When Y₄C₃ in I4̄3d is calculated with r²SCAN, the cell volume is 488.8 Å³ and the number of formula units Z is 4.
We ran r2SCAN+rVV10 on Ca₉(OH)₁₆Te·H₂O in Cm and found that its cell volume is 1054 Å³, its number of atoms in the cell is 90 and its volume per atom is 11.71 Å³.
We ran PET-OMat-S (machine-learned potential) on Cs₂Cd₂PSb in P4mm and found that its cell volume is 208.1 Å³, its number of atoms in the cell is 6 and its volume per atom is 34.68 Å³.
We ran r²SCAN on URhAl in P6̄2m and found that its cell volume is 168.4 Å³, its number of atoms in the cell is 9 and its volume per atom is 18.71 Å³.
We ran r2SCAN+D4 on titanium ditelluride in R3̄m and found that its cell volume (hexagonal axes) is 257.8 Å³ and its number of formula units Z is 3.
We ran LDA on SnGe₃S₂Se₂ in Pm and found that its cell volume is 169.0 Å³, its number of formula units Z is 1 and its volume per atom is 21.12 Å³.
When Sc4Bi4Te3Se in I4mm is calculated with PET-MAD-S 1.6 (machine-learned potential), the cell volume is 644.2 Å³ and the number of atoms in the cell is 24.
When InAsF₄ in Cmmm is calculated with PET-MAD-S 1.6 (machine-learned potential), the cell volume is 221.7 Å³ and the number of formula units Z is 2.
When BaSrZrTiO₆ in Pmmm is calculated with GGA-PBE, the cell volume is 137.2 Å³ and the number of atoms in the cell is 10.
We ran r²SCAN on Y3PdAg2 in P4/mmm and found that its cell volume (Z = 1) is 137.9 Å³.
We ran GGA-PBE on Y₃Pd₄ in R3̄ and found that its cell volume (hexagonal axes, Z = 6) is 878.9 Å³.
We ran r²SCAN on TiNiPtZn in I4̄m2 and found that its cell volume is 108.2 Å³ and its number of formula units Z is 2.
We ran r2SCAN+D4 on LuCoC₂ in Amm2 and found that its cell volume (8 atoms) is 89.52 Å³ and its volume per atom is 11.19 Å³.
We ran HSE on LaGa in Pm-3m and found that its cell volume (Z = 1) is 53.83 Å³.
When InAl5As3P3 in P3m1 is calculated with r2SCAN+D3(BJ), the cell volume (Z = 1) is 267.0 Å³.
When LuSI in Pmmn is calculated with GGA-PBE, the cell volume is 221.8 Å³, the number of formula units Z is 2 and the volume per atom is 36.97 Å³.
When tetragonal LaOCl in P4/nmm is calculated with r²SCAN, the cell volume is 117.9 Å³, the number of atoms in the cell is 6 and the volume per atom is 19.65 Å³.
We ran r2SCAN+U on CoFeAlO₄ in P4₁ and found that its cell volume is 279.4 Å³, its number of atoms in the cell is 28 and its volume per atom is 9.980 Å³.
We ran r²SCAN on Sc₃FeO₆ in Cmc2₁ (remark: not the ground state) and found that its cell volume (40 atoms) is 446.0 Å³.
When NaSrHg₂ in Fm3̄m is calculated with GGA-PBEsol, the cell volume (16 atoms) is 443.5 Å³.
When Li₃NbTe₃S in R3m is calculated with GGA-PBEsol, the cell volume (hexagonal axes) is 770.4 Å³ and the number of formula units Z is 3.
We ran r2SCAN+D3 on CuHg(SeO₃)₂ in P2₁/c and found that its cell volume is 577.6 Å³ and its number of atoms in the cell is 40.
We ran LAK on A15 Mo3Si in Pm-3n and found that its cell volume is 120.6 Å³ and its number of atoms in the cell is 8.
When Mn₂Fe₃Al₄ in I4/mmm is calculated with r²SCAN, the cell volume (18 atoms) is 233.6 Å³ and the volume per atom is 12.98 Å³.